| crystal | symmetry | theory | result |
|---|---|---|---|
| BaBi2S6 | P-31m | PBEsol | cell volume (9 atoms) 263.1 Å³ |
| CaPtZn | P-62m | r2SCAN | cell volume (9 atoms) 176.0 Å³ |
| YScP2 | R-3m | r2SCAN | cell volume (hexagonal axes) 250.0 Å³; number of atoms in the cell 12 |
| Ti3Fe2Ni | P4/mmm | PET-OMat-S (machine-learned potential) | cell volume (Z = 1) 78.79 Å³ |
| B2 ScAg | - | LDA | cell volume (2 atoms) 37.40 Å³ |
| Ba2LaS3 | C2/m | r2SCAN+rVV10 | cell volume (24 atoms) 709.4 Å³; volume per atom 29.56 Å³ |
| GeSiO4 | C2 | PBEsol | cell volume (24 atoms) 378.2 Å³; volume per atom 15.76 Å³ |
| CsRbZn2SbP | P-3m1 | PET-OMat-S (machine-learned potential) | cell volume 388.6 Å³; number of formula units Z 2 |